Computed values

formula, space group, functional, result
Ca2CuAu3Ge4, P-4m2, r²SCAN, Vzz(Ca) 1.15 ×10²¹ V/m²; Ca quadrupolar asymmetry parameter ηQ 0.07; unsigned quadrupole coupling constant (QCC) of Ca 1.13 MHz; highest ν_NQR(Ca) 0.242 MHz; Vzz(Cu) -0.40 ×10²¹ V/m²; Cu quadrupolar asymmetry parameter ηQ 0.00
RhCu2Au, P4/mmm, r²SCAN, Vzz(Rh) -3.73 ×10²¹ V/m²; Rh quadrupolar asymmetry parameter ηQ 0.00; Vzz(Cu) -0.19 ×10²¹ V/m²; Cu quadrupolar asymmetry parameter ηQ 0.00; unsigned quadrupole coupling constant (QCC) of Cu 1.00 MHz; highest ν_NQR(Cu) 0.502 MHz
Sc2RhPdAl4, Amm2, r²SCAN, Vzz(Rh) -3.29 ×10²¹ V/m²; Rh quadrupolar asymmetry parameter ηQ 0.11; Vzz(Pd) -3.90 ×10²¹ V/m²; Pd quadrupolar asymmetry parameter ηQ 0.83; unsigned quadrupole coupling constant (QCC) of Pd 62.2 MHz; highest ν_NQR(Pd) 16.9 MHz
Bi12SbO20, I23, r²SCAN, Vzz(Bi) -58.0 ×10²¹ V/m²; Bi quadrupolar asymmetry parameter ηQ 0.28; unsigned quadrupole coupling constant (QCC) of Bi 592 MHz; highest ν_NQR(Bi) 98.0 MHz; Vzz(Sb) 0.00 ×10²¹ V/m²